crystal, space group, case, theory, result
GaBNP, P3m1, -3% biaxial strain in the (10-10) plane, rev-vdW-DF2, calculated min. direct gap 0.476 eV
orthorhombic GaBiO₃, Pcca, -, N12-SX, calculated min. direct gap 3.488 eV
trigonal RhLiRb₂Br₆, P3̄m1, -, AM05, calculated min. direct gap 1.359 eV
C6H7FO3, P1, at 4 GPa, HSE06+D3, calculated min. direct gap 6.877 eV; directionally averaged hole effective mass (harmonic mean) 5.122 m_e
Sn4Se3Te, Pm, -, HLE17, calculated min. direct gap 1.201 eV
tetragonal Ti₂Pb₃O₅F₄, I4/mmm, -, HSE06, calculated min. direct gap 3.348 eV
orthorhombic AgMg₂F₅, Cmcm, "+2% equibiaxial strain in (001), other strain components zero", HSE06, "calculated min. direct gap 4.359 eV; ΔE vs. the undeformed cell 5.219 meV per atom; average in-plane normal stress (+ tensile, − compressive) 3.143 GPa"
tetragonal GaInB₂N₄, I4̄2m, -, HSE06, calculated min. direct gap 3.333 eV